Calculated properties

r²SCAN+rVV10 predicts that Be1 Br4 Ga1 Rb1 (P21/m, no. 11) has an electron effective mass mn* (density of states) of 1.1 mₑ, a conduction band effective density of states Nc at room temperature of 3e+19 cm⁻³, an energy distance from the lowest conduction band to the next of 0.08 eV, a mh of 1.4 mₑ, a hole DOS mass mdh of 2.6 mₑ and an effective valence band density of states (300 K) of 1e+20 cm⁻³. r2SCAN meta-GGA gives LaSc2Pd (P4/mmm) an Im ε_inter at ħω = 0.5 eV of 74, an Im ε_inter at ħω = 0.75 eV of 66, an Im ε_inter at ħω = 1 eV of 40, an Im ε_inter at ħω = 1.25 eV of 31, an Im ε_inter at ħω = 1.5 eV of 25 and an Im ε_inter at ħω = 2 eV of 20. r2SCAN meta-GGA predicts that the (10-10) face of Ti2InC MAX phase (top layer In (out of Ti2In), then 2 Ti (out of Ti2In) and 2 C) has an outward relaxation of surface In atoms relative to the slab center of -0.01 Å. r2SCAN meta-GGA predicts that Al2 Ge1 Sn1 Sr3 (Imm2, no. 44) (remark: without LO-TO splitting) has a highest-frequency Γ mode without LO–TO splitting of 389 1/cm. r²SCAN + spin-orbit coupling predicts that holes in B4C (Cm) has a (S²σ/τ)_max at room temperature subject to abs(S) ≥ 100 μV/K of 3.7 ×10¹⁰ W/(m K² s). r2SCAN meta-GGA predicts that K1 O12 Pu3 Rb4 (Im-3m, no. 229) has a magnetic moment per atom of 0.15 Bohr magnetons per atom. r²SCAN + spin-orbit coupling predicts that conduction electrons in B2 Ba1 S4 (Cc, no. 9) has a S at carrier concentration 1e+18 cm⁻³ and T = 900 K of -688 μV K⁻¹, a S at carrier concentration 1e+19 cm⁻³ and T = 900 K of -490 μV K⁻¹, a S at carrier concentration 1e+20 cm⁻³ and T = 900 K of -292 μV K⁻¹ and a S at carrier concentration 1e+21 cm⁻³ and T = 900 K of -102 μV K⁻¹. r2SCAN meta-GGA gives CuSn(PO4)2 (P21/m) an enthalpy of formation of -1.97 eV atom⁻¹. r2SCAN meta-GGA predicts that B8 Cd1 Ta3 (P6/mmm, no. 191) (remark: doubtful: it relaxed to a cell whose proportions differ from the given one's by over 8%) has a cell volume per atom of 10.6 Å³/atom. r²SCAN+U gives Bi1 Mn1 Nb1 O5 (P-1, no. 2) a d ln M/d ln V of 0.04 and a hydrostatic bulk modulus of 46.1 GPa. r²SCAN+rVV10 predicts that Cs3AgMg2Cl8 (P-3m1) has an energy above the ground-state hull of 59 meV per atom, a cohesive energy of the solid of 3.46 eV atom⁻¹ and a theoretical density of 3.22 g/cc. HSE06 hybrid DFT gives Fe1 O8 P2 V1 (P21/m, no. 11) a max. abs. magnetic moment per Fe atom (within atomic spheres) of 4.01 μ_B and a max. abs. magnetic moment per V atom (within atomic spheres) of 1.50 μ_B. r²SCAN+rVV10 shifted to the HSE06 gap gives Al1 Au1 Te2 (Pccm, no. 49) a computed absorption onset relative to the band gap of 0.54 eV, an optical absorption edge at 10 μm⁻¹ (direct transitions only) of 3.10 eV, an optical absorption coefficient for vertical transitions at a wavelength of 589 nm of 1.6 per μm and a photovoltaic efficiency limit of a 0.5 μm film from direct optical transitions of 14.4 %. HSE06 + spin-orbit coupling gives black P an undoped Seebeck coefficient at room temperature of -54 μV K⁻¹, an undoped Seebeck coefficient at 600 K of -43 μV K⁻¹ and an undoped Seebeck coefficient at 900 K of -47 μV K⁻¹. HSE06 hybrid DFT predicts that Cl replacing Se (Cl_Se) (site 1 of 2) in Cu1 Pd3 Se6 (R3, no. 146) (1 in 24) has an average DOS within approximately ±0.4 eV of the Fermi level of 0.312 states/eV per atom. r2SCAN meta-GGA predicts that MgHfZrPd (P4mm) has a bulk elastic modulus of 94 GPa.